| formula | symmetry | case | functional | remark | result |
|---|---|---|---|---|---|
| chalcopyrite AgAlS2 | I-42d | - | DFT (r2SCAN) | - | sulfur electric field gradient (Vzz) -4.42 ×10²¹ V/m²; asymmetry parameter η of the S EFG tensor 0.87; S NQCC (absolute value) 7.42 MHz; highest S NQR frequency 4.15 MHz |
| Ba3As2P | P-62m | negative charge carriers (e⁻) | r2SCAN + spin-orbit coupling | The undoped crystal's own electrons and holes change the coefficient by 10 μV/K or more up to 10¹⁸ per cm³ at 600 K and up to 10¹⁹ at 900 K, and the second set's often at heavier doping and lower temperature too. Those values hang on the gap, and on giving electrons and holes the same relaxation time. r2SCAN usually makes a gap too narrow. HSE06 gives these bands a gap of 0.91 eV | 900 K Seebeck coefficient when doped to 1e+18 carriers per cubic centimeter -369 uV/K; 900 K Seebeck coefficient when doped to 1e+19 carriers per cubic centimeter -348 uV/K; 900 K Seebeck coefficient when doped to 1e+20 carriers per cubic centimeter -193 uV/K; 900 K Seebeck coefficient when doped to 1e+21 carriers per cubic centimeter -72 uV/K |